1. Ni4BSi (P4/mmm): HSE06 hybrid DFT cell volume V 63.62 Å³, number of atoms in the cell 6
2. BaCa3Ge8 (R32): DFT-LDA unit-cell volume (hexagonal axes, 36 atoms) 849.8 Å³
3. RhLaSi (P4/nmm): r2SCAN meta-GGA cell volume V (Z = 2) 132.4 Å³
4. TiNb2Ge2 (Cmmm): r2SCAN meta-GGA conventional cell volume (20 atoms) 329.0 Å³
5. IrAuS2 (R-3m): PET-OMat-S (machine-learned potential) volume of the conventional unit cell (hexagonal axes, Z = 3) 235.7 Å³
6. alpha-Bi2O3: revPBE volume of the conventional unit cell (20 atoms) 366.0 Å³, volume per atom 18.30 Å³
7. PtNi (P-6m2): vdW-DF-C09 unit cell volume 26.27 Å³, number of atoms in the cell 2, volume per atom 13.14 Å³
8. B20 AlPt: optB88-vdW cell volume V (Z = 4) 119.5 Å³, volume per atom 14.94 Å³